First-principles data

NaZnPO4 (space group P21/c, no. 14), H in an interstitial position by DD-RSH-CAM -> transition level (-1/+1) above Ev 6.49 eV, transition level (-1/+1) below Ec 2.52 eV
La2Pt4As3P (space group P-4m2, no. 115) by r2SCAN -> lightness in the CIE L*a*b* color space 72, redness (a*) 0.00, colour coordinate b* 0.00, C* value in CIELAB color space 0.00
Ba3ZnSb2O9 (space group P-3m1, no. 164), temp. 600 K by r2SCAN -> κph ∥ a 2.2 W/mK, phonon thermal conductivity along b 2.2 W/mK, lattice thermal conductivity along [001] 1.9 W/mK
MgHf2O5 (space group Cmcm, no. 63), Cl-for-O substitution, Wyckoff 4c, x = 0, y = 0.77, z = 0.25, in the chemical potential limit that most favors the defect by r2SCAN with HSE06 band edges (remark: further charges may be stable) -> E_f(q = +1, EF = E_VBM) -3.34 eV, E_f(q = 0, EF = E_VBM) 1.93 eV, E_f(q = -1, EF = E_VBM) 7.76 eV